Simulation summary

At the r²SCAN+rVV10 level, triclinic In2SiS3 in #2 shows a heat of formation of -0.58 eV atom⁻¹.
According to r²SCAN+rVV10, a-Nb0.47Bi0.24La0.15Zn0.14O1.9 (remark: a learned potential made the glass; this method failed its lab check; its conductivities tend to be low) has a κ at 300 K in the Allen-Feldman model of 0.688 W/m·K and a thermal diffusivity coefficient at 300 K of 0.306 mm²/s.
At the HSE level, tetragonal Fe4IrPdSi2 in #115 (remark: doubtful: it includes the strain energy of another functional's geometry) shows a heat of formation of -0.36 eV atom⁻¹.
According to r²SCAN+rVV10, AsP3 in Pm has a Bader volume averaged over As sites of 21.2 Å^3 and a Bader volume averaged over P sites of 21.2 Å^3.